DFT results

compound  space group  case  method  result
NaLi2As  R3m  on the lattice of NaLi2P  mBJ+SOC  calculated electronic band gap 1.41 eV
AcBr3  P63/m, #176  -  r2SCAN+rVV10  hole effective mass in the ab plane 3.1 m_0; effective mass of holes in the c direction 1.4 m_0
CsErTe3Zn  Cmcm, #63  T = 300 K  r2SCAN+rVV10  a-axis lattice thermal conductivity of a single 100 nm grain 1.5 W/(m·K); intragranular κ_lat along the b axis (grain size 100 nm) 0.38 W/(m·K); κL along c in a single 100 nm grain 0.97 W/(m·K)
AgMnTiSe4  C2/m  on the lattice of AgMnTiS4  PBEsol+DMFT  largest long-lived d-shell local moment in the paramagnetic state 2.697 Bohr magnetons; maximum instantaneous local moment of a d shell 3.018 Bohr magnetons